Simulation summary

We ran HSE06 with spin–orbit coupling on electrons in the conduction band of SrMgBiF (space group P4/nmm, no. 129) and found that its maximum PF/τ at room temperature is 6.0 ×10¹⁰ W/(m K² s), its maximum PF/τ at 600 K is 21 ×10¹⁰ W/(m K² s) and its maximum PF/τ at 900 K is 41 ×10¹⁰ W/(m K² s).

When the (210) surface of RaGeF6 (space group F-43m) is calculated with DFT (r2SCAN), the surface energy γ is 0.40 J m⁻².

When electrons in the conduction band of silver aluminum sulfide (AgAlS₂) (space group P3m1, no. 156) is calculated with HSE06 with spin–orbit coupling, the maximum PF/τ at room temperature is 21 ×10¹⁰ W/(m K² s), the maximum PF/τ at 600 K is 52 ×10¹⁰ W/(m K² s) and the maximum PF/τ at 900 K is 83 ×10¹⁰ W/(m K² s).

When the neutral v_{N} defect in δ′-dititanium nitride (N-rich limit) is calculated with DFT (r2SCAN), the defect formation energy is 4.86 eV.

We ran r2SCAN+rVV10 on In₂HfBr₆ (space group R3̄, no. 148) and found that its calculated E_gap is 2.78 eV.

We ran r2SCAN shifted to the HSE06 gap on RbClO3 (space group R3m) and found that its absorption threshold for vertical transitions at α = 1 μm⁻¹ is 6.88 eV, its calculated offset of the absorption onset above the band gap is 0.00 eV, its absorption threshold for vertical transitions at α = 10 μm⁻¹ is 7.12 eV, its direct absorption coefficient at 589 nm is 0.00 per μm and its theoretical maximum power conversion efficiency of a 0.5 μm thick solar cell from direct absorption is 0.0 %.

When the Cl_{O} defect in Hf₃TiO₈ (space group I4̄2m, no. 121) (lattice site 8i, frac. coords [0.22, 0.22, 0.41]) is calculated with r2SCAN with HSE06 band edges (remark: further charges may be stable), the zero-phonon energy for hole capture at a centre of charge 0 is 4.29 eV, the relaxation energy for hole capture in charge state 0 is 0.53 eV, the average phonon energy for hole capture in charge state 0 is 77 meV, the lower bound on the HR factor for hole capture at charge 0 is 6.8 and the peak photon energy emitted if hole capture by the 0 charge state is radiative is 3.76 eV.

When holes in C₁₄H₈Ag₂N₈ (space group P1̄, no. 2) is calculated with r2SCAN with spin–orbit coupling, the Seebeck coefficient S at T = 600 K and doping concentration 1e+18 cm⁻³ is 759 μV K⁻¹, the Seebeck coefficient S at T = 600 K and doping concentration 1e+19 cm⁻³ is 561 μV K⁻¹, the Seebeck coefficient S at T = 600 K and doping concentration 1e+20 cm⁻³ is 362 μV K⁻¹ and the Seebeck coefficient S at T = 600 K and doping concentration 1e+21 cm⁻³ is 163 μV K⁻¹.

When Y on Sc's site in YScO2Se (space group P21/m) (in the growth that favours it most) is calculated with r2SCAN with HSE06 band edges, the formation energy (E_F = E_g/2) is 0.07 eV.

We ran DFT (r2SCAN) on Sr2Zn3In4Ga (space group P-4m2) and found that its resistivity–mean free path product along the worst axis is 27.0 ×10⁻¹⁶ Ω m².

We ran r2SCAN+rVV10 on Ca₄MgSe₅ (space group R3̄m, no. 166) (at a temperature of 600 K) and found that its 50% quantile of the κ_L-weighted phonon frequency distribution for a 100 nm grain size is 93 cm-1 and its 90% quantile of the κ_L-weighted phonon frequency distribution for a 100 nm grain size is 143 cm-1.

We ran DFT (r2SCAN) on MgScRhSn (space group F-43m) (remark: without LO-TO splitting) and found that its highest optical phonon frequency at Γ is 253 cm-1.

We ran r2SCAN+U and HSE06 on AgMgCo₂F₈ (space group Amm2, no. 38) and found that its ε(0) is 7.8.

When Al on Zn's site in Zn2Sn2As3P (space group C2) (in the growth that favours it most) is calculated with r2SCAN+rVV10 with HSE06 band edges, the formation energy (E_F = E_g/2) is 0.30 eV.

We ran DFT (r2SCAN) on Ca2SeS (space group R-3m) and found that its electron density-of-states effective mass is 1.1 m0, its electron effective density of states (Nc) at room temperature is 2.7e+19 per cm³, its energy separation between the two lowest conduction bands is 2.54 eV, its hole mass is 0.78 m0, its m_h* (DOS) is 1.2 m0 and its effective valence band density of states (300 K) is 3.4e+19 per cm³.

When electrons in the conduction band of Ba₂Ca(BO₃)₂ (space group C2/m, no. 12) is calculated with HSE06 with spin–orbit coupling, the maximum PF/τ at room temperature is 3.9 ×10¹⁰ W/(m K² s), the maximum PF/τ at 600 K is 11 ×10¹⁰ W/(m K² s) and the maximum PF/τ at 900 K is 18 ×10¹⁰ W/(m K² s).

We ran DFT (PBEsol) on In2SbGaAlAs5 (space group Cm) (+1.5% uniaxial strain along [001]) and found that its lowest zone-center optical phonon frequency (negative if imaginary) is 40.11 cm-1.

In experiments on LaMn2Si2 (I4/mmm), a = 4.114, c = 10.611 Å (ThCr2Si2 type, powder, X-ray diffraction). When LaMn₂Si₂ (space group I4/mmm, no. 139) is calculated with DFT (r2SCAN) (remark: doubtful), the lattice parameter along the a axis is 4.003 Å, the unit cell dimension c is 10.88 Å and the average nearest-neighbour interatomic distance is 2.557 Å.

When ZrAgAuIn (space group F-43m) is calculated with DFT (r2SCAN), the ⟨V_Bader⟩(Zr) is 14.7 Å³, the ⟨V_Bader⟩(Ag) is 20.1 Å³, the ⟨V_Bader⟩(Au) is 24.0 Å³ and the ⟨V_Bader⟩(In) is 18.5 Å³.

When Hg2Y3 (space group P4/mmm) (at 6 GPa) is calculated with hybrid DFT (HSE06), the near-Fermi-level density of states (DOS, window half-width ≈ 0.2 eV) is 0.625 states/eV per atom.

We ran DFT (PBEsol) on Zr₃RhCu₂Al₃ (space group P6̄2m, no. 189) and found that its lowest zone-center optical phonon frequency (negative if imaginary) is 127.5 cm-1, its basal-plane ρ_e-ph at room temperature is 75.37 μΩ-cm, its c-axis electron-phonon resistivity at room temperature is 41.32 μΩ-cm, its electron-phonon coupling constant λ is 0.423 and its electronic mean free path ℓ at room temperature is 3.258 nm.

When Y₂Ni₃GaSi₄ (space group P4̄m2, no. 115) is calculated with DFT (r2SCAN), the calculated E_gap is 0.00 eV.

When Zr₃NiGe₃ (space group C2/m, no. 12) is calculated with DFT (r2SCAN), the shortest Ni–Ge distance is 2.31 Å, the shortest Ge–Ge distance is 2.59 Å and the shortest Zr–Ge distance is 2.72 Å.

When Mg3Pt2Ga (space group Ibam) is calculated with DFT (r2SCAN), the reflectivity for light of wavelength 450 nm is 66 %, the reflectivity for light of wavelength 550 nm is 70 %, the reflectivity for light of wavelength 633 nm is 71 % and the reflectivity for light of wavelength 650 nm is 72 %.